LuAcCl6 (space group P-6) by r²SCAN+rVV10 -> magnetic moment per atom 0.00 μB/atom